With r2SCAN with HSE06 band edges, we obtain for a titanium-site vacancy (V_Ti) in β-Bi2Ti4O11 (Wyckoff position 4i (0.12, 0, 0.53), at the chemical potential limit that most favours the defect) (remark: By its imaginary polar vibration the perfect crystal would distort at 0 K, and these numbers are for the undistorted form) a formation energy with Fermi level at valence band top (charge +2) of 3.20 eV, a formation energy with Fermi level at valence band top (charge +1) of 4.06 eV, a formation energy with Fermi level at valence band top (charge 0) of 4.98 eV, a formation energy with Fermi level at valence band top (charge -1) of 6.21 eV, a formation energy with Fermi level at valence band top (charge -2) of 7.86 eV and a formation energy with Fermi level at valence band top (charge -4) of 9.47 eV.

With PBEsol, we obtain for DyZnGa [P63mc] a phonon-limited resistivity at 300 K along the best direction of 14.06 μΩ cm, a ratio of the highest to the lowest resistivity by direction of 3.82, a phonon-limited resistivity at 77 K by Ziman's formula of 3.21 μΩ cm, a rise of the phonon-limited resistivity with temperature at 300 K of 0.355 % per K, a Drude lifetime of the electrons at 300 K of 37.3 fs and a plasma energy in PBEsol of 2.65 eV.

With r2SCAN, we obtain for cubic Nb6RuAu [Pm-3] a reflectance (450 nm) of 65 %, a reflectance (550 nm) of 67 %, a reflectance (633 nm) of 68 % and a reflectance (650 nm) of 69 %.

With HSE06 with spin–orbit coupling, we obtain for positive charge carriers (holes) in tetragonal Ag2Bi2O2SeS [P4mm] a highest power factor over relaxation time (300 K) of 21 ×10¹⁰ W/(m K² s), a highest power factor over relaxation time (600 K) of 48 ×10¹⁰ W/(m K² s) and a highest power factor over relaxation time (900 K) of 65 ×10¹⁰ W/(m K² s).